{"formula": "hexagonal Ca3BN3", "sg": "No. 176", "xc": "r²SCAN", "vib. free energy (50 K) [meV per atom]": 75, "vib. free energy (100 K) [meV per atom]": 74, "vib. free energy (200 K) [meV per atom]": 67, "vib. free energy (298 K) [meV per atom]": 53, "vib. free energy (600 K) [meV per atom]": -25, "vib. free energy (1000 K) [meV per atom]": -182}
{"formula": "tetragonal Y3C4", "sg": "No. 128", "xc": "r²SCAN", "vib. free energy (50 K) [meV per atom]": 72, "vib. free energy (100 K) [meV per atom]": 70, "vib. free energy (200 K) [meV per atom]": 60, "vib. free energy (298 K) [meV per atom]": 42, "vib. free energy (600 K) [meV per atom]": -48, "vib. free energy (1000 K) [meV per atom]": -222}
{"formula": "C4H3KN2O4", "sg": "C2/c", "xc": "r²SCAN+rVV10", "vib. free energy (50 K) [meV per atom]": 158, "vib. free energy (100 K) [meV per atom]": 156, "vib. free energy (200 K) [meV per atom]": 148, "vib. free energy (298 K) [meV per atom]": 135, "vib. free energy (600 K) [meV per atom]": 70, "vib. free energy (1000 K) [meV per atom]": -58}
{"formula": "orthorhombic diniobium pentoxide", "sg": "No. 19", "xc": "r²SCAN", "vib. free energy (50 K) [meV per atom]": 71, "vib. free energy (100 K) [meV per atom]": 69, "vib. free energy (200 K) [meV per atom]": 60, "vib. free energy (298 K) [meV per atom]": 44, "vib. free energy (600 K) [meV per atom]": -41, "vib. free energy (1000 K) [meV per atom]": -209}
{"formula": "ZnNiPt2O6", "sg": "Cmmm", "xc": "r²SCAN+U", "vib. free energy (50 K) [meV per atom]": 75, "vib. free energy (100 K) [meV per atom]": 74, "vib. free energy (200 K) [meV per atom]": 66, "vib. free energy (298 K) [meV per atom]": 51, "vib. free energy (600 K) [meV per atom]": -27, "vib. free energy (1000 K) [meV per atom]": -185}
{"formula": "orthorhombic NiFeTa4O12", "sg": "No. 65", "xc": "r²SCAN+U", "vib. free energy (50 K) [meV per atom]": 67, "vib. free energy (100 K) [meV per atom]": 65, "vib. free energy (200 K) [meV per atom]": 56, "vib. free energy (298 K) [meV per atom]": 39, "vib. free energy (600 K) [meV per atom]": -48, "vib. free energy (1000 K) [meV per atom]": -218}
{"formula": "tetragonal rubidium perrhenate", "sg": "No. 88", "xc": "r²SCAN", "vib. free energy (50 K) [meV per atom]": 63, "vib. free energy (100 K) [meV per atom]": 59, "vib. free energy (200 K) [meV per atom]": 40, "vib. free energy (298 K) [meV per atom]": 13, "vib. free energy (600 K) [meV per atom]": -105, "vib. free energy (1000 K) [meV per atom]": -315}
{"formula": "triclinic CuTaO3F", "sg": "No. 2", "xc": "r²SCAN", "vib. free energy (50 K) [meV per atom]": 65, "vib. free energy (100 K) [meV per atom]": 63, "vib. free energy (200 K) [meV per atom]": 53, "vib. free energy (298 K) [meV per atom]": 35, "vib. free energy (600 K) [meV per atom]": -56, "vib. free energy (1000 K) [meV per atom]": -232}
{"formula": "trigonal Mg2In2Se5", "sg": "No. 164", "xc": "r²SCAN+rVV10", "vib. free energy (50 K) [meV per atom]": 27, "vib. free energy (100 K) [meV per atom]": 22, "vib. free energy (200 K) [meV per atom]": -1, "vib. free energy (298 K) [meV per atom]": -35, "vib. free energy (600 K) [meV per atom]": -182, "vib. free energy (1000 K) [meV per atom]": -436}
{"formula": "monoclinic MnO(SeO4)", "sg": "No. 15", "xc": "r²SCAN+U", "vib. free energy (50 K) [meV per atom]": 79, "vib. free energy (100 K) [meV per atom]": 77, "vib. free energy (200 K) [meV per atom]": 70, "vib. free energy (298 K) [meV per atom]": 56, "vib. free energy (600 K) [meV per atom]": -19, "vib. free energy (1000 K) [meV per atom]": -174}
{"formula": "CaAuBi", "sg": "F-43m", "xc": "r²SCAN+rVV10", "vib. free energy (50 K) [meV per atom]": 19, "vib. free energy (100 K) [meV per atom]": 11, "vib. free energy (200 K) [meV per atom]": -18, "vib. free energy (298 K) [meV per atom]": -59, "vib. free energy (600 K) [meV per atom]": -229, "vib. free energy (1000 K) [meV per atom]": -514}
{"formula": "Li2NbO3", "sg": "C2/m", "xc": "r²SCAN", "vib. free energy (50 K) [meV per atom]": 68, "vib. free energy (100 K) [meV per atom]": 67, "vib. free energy (200 K) [meV per atom]": 60, "vib. free energy (298 K) [meV per atom]": 46, "vib. free energy (600 K) [meV per atom]": -34, "vib. free energy (1000 K) [meV per atom]": -194}
{"formula": "monoclinic CsVP2S7", "sg": "No. 5", "xc": "r²SCAN", "vib. free energy (50 K) [meV per atom]": 45, "vib. free energy (100 K) [meV per atom]": 41, "vib. free energy (200 K) [meV per atom]": 24, "vib. free energy (298 K) [meV per atom]": -3, "vib. free energy (600 K) [meV per atom]": -125, "vib. free energy (1000 K) [meV per atom]": -343}
{"formula": "monoclinic Ni(BF4)2", "sg": "No. 15", "xc": "r²SCAN+U+rVV10", "vib. free energy (50 K) [meV per atom]": 84, "vib. free energy (100 K) [meV per atom]": 82, "vib. free energy (200 K) [meV per atom]": 72, "vib. free energy (298 K) [meV per atom]": 55, "vib. free energy (600 K) [meV per atom]": -30, "vib. free energy (1000 K) [meV per atom]": -195}
{"formula": "hexagonal BaSn3O4", "sg": "No. 190", "xc": "r²SCAN", "vib. free energy (50 K) [meV per atom]": 46, "vib. free energy (100 K) [meV per atom]": 42, "vib. free energy (200 K) [meV per atom]": 26, "vib. free energy (298 K) [meV per atom]": 0.0, "vib. free energy (600 K) [meV per atom]": -119, "vib. free energy (1000 K) [meV per atom]": -333}
{"formula": "tetragonal CaCuSF", "sg": "No. 129", "xc": "r²SCAN", "vib. free energy (50 K) [meV per atom]": 37, "vib. free energy (100 K) [meV per atom]": 34, "vib. free energy (200 K) [meV per atom]": 18, "vib. free energy (298 K) [meV per atom]": -8, "vib. free energy (600 K) [meV per atom]": -130, "vib. free energy (1000 K) [meV per atom]": -351}
{"formula": "orthorhombic Zr4ON3", "sg": "No. 65", "xc": "r²SCAN", "vib. free energy (50 K) [meV per atom]": 58, "vib. free energy (100 K) [meV per atom]": 57, "vib. free energy (200 K) [meV per atom]": 47, "vib. free energy (298 K) [meV per atom]": 30, "vib. free energy (600 K) [meV per atom]": -62, "vib. free energy (1000 K) [meV per atom]": -240}
{"formula": "orthorhombic BaYAgSe3", "sg": "No. 63", "xc": "r²SCAN+rVV10", "vib. free energy (50 K) [meV per atom]": 21, "vib. free energy (100 K) [meV per atom]": 15, "vib. free energy (200 K) [meV per atom]": -12, "vib. free energy (298 K) [meV per atom]": -50, "vib. free energy (600 K) [meV per atom]": -211, "vib. free energy (1000 K) [meV per atom]": -484}
{"formula": "tetragonal BaNd2Sc2O7", "sg": "No. 136", "xc": "r²SCAN", "vib. free energy (50 K) [meV per atom]": 56, "vib. free energy (100 K) [meV per atom]": 54, "vib. free energy (200 K) [meV per atom]": 43, "vib. free energy (298 K) [meV per atom]": 24, "vib. free energy (600 K) [meV per atom]": -73, "vib. free energy (1000 K) [meV per atom]": -259}
{"formula": "spinel AgInCr4S8", "xc": "r²SCAN", "vib. free energy (50 K) [meV per atom]": 44, "vib. free energy (100 K) [meV per atom]": 42, "vib. free energy (200 K) [meV per atom]": 29, "vib. free energy (298 K) [meV per atom]": 6, "vib. free energy (600 K) [meV per atom]": -103, "vib. free energy (1000 K) [meV per atom]": -306}
{"formula": "monoclinic Cu2B2SeS3", "sg": "No. 5", "xc": "r²SCAN", "vib. free energy (50 K) [meV per atom]": 59, "vib. free energy (100 K) [meV per atom]": 57, "vib. free energy (200 K) [meV per atom]": 46, "vib. free energy (298 K) [meV per atom]": 27, "vib. free energy (600 K) [meV per atom]": -68, "vib. free energy (1000 K) [meV per atom]": -251}
{"formula": "orthorhombic TiTa2C3", "sg": "No. 71", "xc": "r²SCAN", "vib. free energy (50 K) [meV per atom]": 74, "vib. free energy (100 K) [meV per atom]": 72, "vib. free energy (200 K) [meV per atom]": 64, "vib. free energy (298 K) [meV per atom]": 48, "vib. free energy (600 K) [meV per atom]": -32, "vib. free energy (1000 K) [meV per atom]": -194}
{"formula": "orthorhombic La2Co2AlC", "sg": "No. 71", "xc": "r²SCAN", "vib. free energy (50 K) [meV per atom]": 41, "vib. free energy (100 K) [meV per atom]": 37, "vib. free energy (200 K) [meV per atom]": 18, "vib. free energy (298 K) [meV per atom]": -11, "vib. free energy (600 K) [meV per atom]": -138, "vib. free energy (1000 K) [meV per atom]": -366}
{"formula": "morinite (NaCa2Al2(PO4)2(OH)F4·2H2O)", "xc": "r²SCAN", "vib. free energy (50 K) [meV per atom]": 125, "vib. free energy (100 K) [meV per atom]": 124, "vib. free energy (200 K) [meV per atom]": 118, "vib. free energy (298 K) [meV per atom]": 107, "vib. free energy (600 K) [meV per atom]": 42, "vib. free energy (1000 K) [meV per atom]": -92}
{"formula": "A15 Cr3Ge", "xc": "r²SCAN", "vib. free energy (50 K) [meV per atom]": 40, "vib. free energy (100 K) [meV per atom]": 38, "vib. free energy (200 K) [meV per atom]": 26, "vib. free energy (298 K) [meV per atom]": 3, "vib. free energy (600 K) [meV per atom]": -108, "vib. free energy (1000 K) [meV per atom]": -314}
{"formula": "Mg2Zn3SeS4", "sg": "I-4m2", "xc": "r²SCAN", "vib. free energy (50 K) [meV per atom]": 39, "vib. free energy (100 K) [meV per atom]": 36, "vib. free energy (200 K) [meV per atom]": 20, "vib. free energy (600 K) [meV per atom]": -126, "vib. free energy (1000 K) [meV per atom]": -344}
{"formula": "Cu2Sb-type manganese aluminum germanide", "sg": "No. 129", "xc": "r²SCAN", "vib. free energy (50 K) [meV per atom]": 40, "vib. free energy (100 K) [meV per atom]": 38, "vib. free energy (200 K) [meV per atom]": 25, "vib. free energy (298 K) [meV per atom]": 2, "vib. free energy (600 K) [meV per atom]": -110, "vib. free energy (1000 K) [meV per atom]": -318}
{"formula": "RbPSe2S", "sg": "Immm", "xc": "r²SCAN+rVV10", "vib. free energy (50 K) [meV per atom]": 33, "vib. free energy (100 K) [meV per atom]": 26, "vib. free energy (200 K) [meV per atom]": 1, "vib. free energy (298 K) [meV per atom]": -35, "vib. free energy (600 K) [meV per atom]": -185, "vib. free energy (1000 K) [meV per atom]": -443}
{"formula": "monoclinic Ca3Ga2P4", "sg": "No. 15", "xc": "r²SCAN", "vib. free energy (50 K) [meV per atom]": 38, "vib. free energy (100 K) [meV per atom]": 35, "vib. free energy (200 K) [meV per atom]": 19, "vib. free energy (298 K) [meV per atom]": -6, "vib. free energy (600 K) [meV per atom]": -126, "vib. free energy (1000 K) [meV per atom]": -344}
{"formula": "tetragonal CuIn5Te8", "sg": "No. 111", "xc": "r²SCAN+rVV10", "vib. free energy (50 K) [meV per atom]": 18, "vib. free energy (100 K) [meV per atom]": 10, "vib. free energy (200 K) [meV per atom]": -20, "vib. free energy (298 K) [meV per atom]": -62, "vib. free energy (600 K) [meV per atom]": -235, "vib. free energy (1000 K) [meV per atom]": -525}
{"formula": "KMn(CN)3", "sg": "P21/c", "xc": "r²SCAN", "vib. free energy (50 K) [meV per atom]": 93, "vib. free energy (100 K) [meV per atom]": 91, "vib. free energy (200 K) [meV per atom]": 78, "vib. free energy (298 K) [meV per atom]": 59, "vib. free energy (600 K) [meV per atom]": -36, "vib. free energy (1000 K) [meV per atom]": -213}
{"formula": "LiBeSb", "sg": "P63mc", "xc": "r²SCAN", "vib. free energy (50 K) [meV per atom]": 49, "vib. free energy (100 K) [meV per atom]": 47, "vib. free energy (200 K) [meV per atom]": 35, "vib. free energy (298 K) [meV per atom]": 13, "vib. free energy (600 K) [meV per atom]": -91, "vib. free energy (1000 K) [meV per atom]": -288}